r2SCAN+rVV10 run on tetragonal SnIn2GeBr6 (space group P4mm, no. 99) finished: Vzz at the In nucleus = 0.27 ×10²¹ V/m², asymmetry parameter of the electric field gradient at In = 0.92, absolute value of the nuclear quadrupole coupling constant of indium = 5.07 MHz, highest In NQR frequency = 0.784 MHz, Vzz at the Sn nucleus = -3.88 ×10²¹ V/m², asymmetry parameter of the electric field gradient at Sn = 0.00
r2SCAN+rVV10 run on monoclinic As5Te7I (space group Cm, no. 8), (20-1) slab, outermost layer Te, subsurface Te and As finished: surface energy averaged over both terminations = 0.20 J/m², tensile surface stress averaged over both faces and all in-plane directions = 0.1 N/m